At the r²SCAN level, 1T-LiTiSe2 in P-3m1 shows a ρ of 4.70 g/cc, a decomposition energy ΔE_d (compound minus competing phases) of -28 meV atom⁻¹, an atomization energy per atom of 4.25 eV/atom and a Fermi-level density of states of 0.26 per eV per atom.
According to r2SCAN+U, LiCoAsO4 (lithium cobalt arsenate) in C2, no. 5 has a ρ of 4.89 g/cc and a decomposition energy ΔE_d (compound minus competing phases) of 25 meV atom⁻¹.
According to r²SCAN, PtCd in P4/mmm has a ρ of 14.90 g/cc, an average nearest-neighbor distance of 2.858 Å, a unit cell dimension a of 2.979 Å and a mean bond length between the Pt site and its 12 nearest neighbours of 2.898 Å.
At the r²SCAN level, Cs2NaAuO2 in Ibam, no. 72 shows a ρ of 6.10 g/cc, a decomposition energy ΔE_d (compound minus competing phases) of 112 meV atom⁻¹ and an atomization energy per atom of 2.97 eV/atom.
According to GGA-PBEsol, TiCoAg2 in P4mm, no. 99 has a ρ of 8.976 g/cc, an average nearest-neighbor distance of 2.588 Å, a unit cell dimension a of 2.943 Å, a lattice constant c of 6.890 Å and an avg. 1NN shell distance (Ag site) of 2.909 Å.
At the r2SCAN+rVV10 level, Rb2AgAuBr6 in I4/mmm shows a ρ of 4.97 g/cc, a decomposition energy ΔE_d (compound minus competing phases) of -8 meV atom⁻¹ and an atomization energy per atom of 2.76 eV/atom.
At the r2SCAN+rVV10 level, Tl(BF4)F2 in P21, no. 4 shows a ρ of 5.53 g/cc, a decomposition energy ΔE_d (compound minus competing phases) of -1 meV atom⁻¹ and an atomization energy per atom of 4.29 eV/atom.
At the vdW-DF-cx level, rhombohedral perovskite cesium triiodogermanate shows a ρ of 4.72 g/cc and a decomposition energy ΔE_d (compound minus competing phases) of 0 meV atom⁻¹.
According to r2SCAN+rVV10, NaOH·2H2O in Amm2, no. 38 has a ρ of 1.80 g/cc, a decomposition energy ΔE_d (compound minus competing phases) of 33 meV atom⁻¹ and an atomization energy per atom of 3.57 eV/atom.
According to r²SCAN, SrCu4P2 in R-3m, no. 166 has a ρ of 6.13 g/cc, a decomposition energy ΔE_d (compound minus competing phases) of 12 meV atom⁻¹, an atomization energy per atom of 3.91 eV/atom and a Fermi-level density of states of 0.23 per eV per atom.
At the r²SCAN level, KCrIrAs2 in I-4m2 shows a ρ of 6.61 g/cc, an atomization energy per atom of 3.94 eV/atom and a Fermi-level density of states of 0.401 per eV per atom.
At the r²SCAN level, Ba3Ti2Os2O12 in Pn-3m, no. 224 shows a ρ of 7.25 g/cc, an atomization energy per atom of 6.00 eV/atom and a Fermi-level density of states of 0.094 per eV per atom.
According to r2SCAN+rVV10, CsAu (caesium auride) in Pm-3m, no. 221 has a ρ of 7.45 g/cc, a decomposition energy ΔE_d (compound minus competing phases) of -15 meV atom⁻¹ and an atomization energy per atom of 2.61 eV/atom. Experimentally, it has a density of 7.065 g/cm³ (CsCl type).
At the r2SCAN+U level, NiAlO2 in R-3m shows a ρ of 4.98 g/cc and a Fermi-level density of states of 0.209 per eV per atom.
According to r²SCAN, CaHfF6 in Fm-3m, no. 225 has a ρ of 3.59 g/cc, a decomposition energy ΔE_d (compound minus competing phases) of 26 meV atom⁻¹ and an atomization energy per atom of 5.85 eV/atom.
At the r²SCAN level, RbKAu5 in R-3m shows a ρ of 9.52 g/cc, a decomposition energy ΔE_d (compound minus competing phases) of 34 meV atom⁻¹, an atomization energy per atom of 2.95 eV/atom and a Fermi-level density of states of 0.20 per eV per atom.
At the r2SCAN+rVV10 level, SnS (stannous sulfide) in Ama2, no. 40 shows a ρ of 5.13 g/cc and an atomization energy per atom of 3.77 eV/atom. As measured, SnS (Pnma) has a cohesive energy of 682 kJ/mol (heats of formation). As measured, SnS (herzenbergite, Pnma) has a density of 5.197 g/cm³ (calculated from cell, X-ray).
At the r²SCAN level, LaPtAs in I41md, no. 109 shows a ρ of 9.95 g/cc, an atomization energy per atom of 5.61 eV/atom and a Fermi-level density of states of 0.415 per eV per atom.
At the r²SCAN level, TiBeB4 in Immm shows a ρ of 3.41 g/cc, a decomposition energy ΔE_d (compound minus competing phases) of 243 meV atom⁻¹, an atomization energy per atom of 5.89 eV/atom and a Fermi-level density of states of 0.23 per eV per atom.
At the vdW-DF3-opt2 level, SrI2 (strontium diiodide) in Pbcn, no. 60 shows a ρ of 4.14 g/cc and a decomposition energy ΔE_d (compound minus competing phases) of 35 meV atom⁻¹. Experiment gives SrI2 (Pbca) a density of 4.54 g/cm³ (288 to 298 K).
According to r²SCAN, CaIr3BeB in P-6m2, no. 187 has a ρ of 12.86 g/cc, a decomposition energy ΔE_d (compound minus competing phases) of 75 meV atom⁻¹, an atomization energy per atom of 6.15 eV/atom and a Fermi-level density of states of 0.30 per eV per atom.
At the r²SCAN level, VMo2C2 in Pbcn, no. 60 shows a ρ of 8.00 g/cc, a decomposition energy ΔE_d (compound minus competing phases) of 33 meV atom⁻¹, an atomization energy per atom of 6.53 eV/atom and a Fermi-level density of states of 0.52 per eV per atom.
According to r²SCAN, LiPt2Ga in Fm-3m, no. 225 has a ρ of 14.35 g/cc, an atomization energy per atom of 4.70 eV/atom and a Fermi-level density of states of 0.51 per eV per atom.
According to r²SCAN, KSrNiSb in Pnma has a ρ of 4.37 g/cc and an atomization energy per atom of 2.91 eV/atom.